Simulation summary

Within r2SCAN, the (100) face of spinel zinc ferrite in Fd-3m (remark: may be polar) is found to have a surface energy per unit area of 1.3 J m-2.
The (001) surface of C10H14CdN4O4 in P-1 (ending in H over H and H) was studied in r2SCAN+rVV10, where its surface energy per unit area equals 0.1 J m-2.
Within r2SCAN, the (331) surface of ZnBe3Se4 in P-43m is found to have a surface energy per unit area of 0.7 J m-2.
The (001) face of NiCa2O4 in I4/mmm (O-terminated, with Ca beneath) was studied in r2SCAN, where its surface energy per unit area equals 0.8 J m-2.
The (20-1) face of Rh2CrSe4 in C2/m (Se-terminated, with Rh, Se and Cr beneath) was studied in r2SCAN, where its surface energy per unit area equals 0.4 J m-2.
Within r2SCAN+U, the (100) face of Fe2Ba3Ge4O14 in C2 (terminated by half a layer of BaFe2, with 2 O beneath) is found to have a surface energy per unit area of 1.3 J m-2.
The (10-11) surface of MnCo5Ga4 in R-3m was studied in r2SCAN, where its surface energy per unit area equals 2.1 J m-2.
The (101) face of AlSi2 in I4_1/amd was studied in r2SCAN, where its surface energy per unit area equals 0.9 J m-2.
Within r2SCAN, the (100) surface of TaVO5 in Pnma is found to have a surface energy per unit area of 0.5 J m-2.
Within r2SCAN, the (100) face of cubic sodium tungstate is found to have a surface energy per unit area of 0.5 J m-2.
Within r2SCAN, the (100) surface of Y2ScIn2 in P4/mbm (15.6 Å film) is found to have a surface energy per unit area of 1.4 J m-2.
Within r2SCAN, the (01-18) face of ScMgNaTeSe2 in R3m is found to have a surface energy per unit area of 0.5 J m-2.
Within r2SCAN+D3(BJ), the (100) face of Hg2MgSe3 in Imm2 (10.8 Å thick) is found to have a surface energy per unit area of 0.4 J m-2.
The (101) face of Ga2Co3Ge2 in Immm (Ge-terminated, with Co beneath) was studied in r2SCAN, where its surface energy per unit area equals 1.2 J m-2.
Within r2SCAN, the (40-1) surface of CsGd2CuTe4 in C2/m (remark: may be polar) is found to have a surface energy per unit area of 0.4 J m-2.
Within r2SCAN+rVV10, the (110) face of Sr2GeSe2S2 in Ama2 (Se-terminated, with S beneath) is found to have a surface energy per unit area of 0.5 J m-2.
Within r2SCAN, the (10-11) surface of V3Tc3MnRu in R-3m is found to have a surface energy per unit area of 3.0 J m-2.
Within r2SCAN, the (010) face of Ag2S (silver sulfide) in Cmcm (S-terminated, with Ag beneath) is found to have a surface energy per unit area of 0.3 J m-2.
Within MACE-MPA-0 (machine-learned potential), the (10-10) surface of In3PAs2 in P-3m1 (3.4 Å film) is found to have a surface energy per unit area of 0.4 J m-2.
Within r2SCAN, the (01-18) face of Ta2BiLaCa4O12 in R3 (remark: may be polar) is found to have a surface energy per unit area of 1.1 J m-2.
The (0001) face of Sn3In in P6_3/mmc (10.9 Å thick) was studied in optPBE-vdW (remark: doubtful: it includes the strain energy of another functional's geometry), where its surface energy per unit area equals 0.3 J m-2.
The (210) surface of KSrPO4 in Pnma (ending in O over O) was studied in r2SCAN, where its surface energy per unit area equals 0.6 J m-2.
Within r2SCAN, the (01-12) face of KGdC2O6 in P3m1 is found to have a surface energy per unit area of 0.3 J m-2.
Within r2SCAN+rVV10, the (40-1) face of RhTa2S6 in C2/m (S-terminated, with S, Ta, S and Rh beneath) is found to have a surface energy per unit area of 0.3 J m-2.
The (201) surface of BaPdSi in P213 was studied in r2SCAN, where its surface energy per unit area equals 0.9 J m-2.
Within r2SCAN+U, the (100) face of TiMnBi2O6 in P2_1 is found to have a surface energy per unit area of 0.9 J m-2.
Within r2SCAN, the (010) face of Na2CsBO3 in Pmmn (Na-terminated, with CsBO3 beneath) is found to have a surface energy per unit area of 0.5 J m-2.
Within PBEsol, the (0001) face of ordered Sc1.5Al0.5N in P6_3/mmc is found to have a surface energy per unit area of 1.8 J m-2.
Within r2SCAN, the (001) face of Bi2Cd2NaK3O in Immm is found to have a surface energy per unit area of 0.3 J m-2.
The (001) face of CoWB in Pnma (Co-terminated, with B beneath) was studied in r2SCAN, where its surface energy per unit area equals 3.8 J m-2.
The (110) surface of ZrNbMn2 in P4/mmm (8.7 Å film) was studied in optPBE-vdW (remark: doubtful: it includes the strain energy of another functional's geometry), where its surface energy per unit area equals 2.3 J m-2.
The (102) face of Cu3SbTe4 in I-42m was studied in r2SCAN, where its surface energy per unit area equals 0.3 J m-2.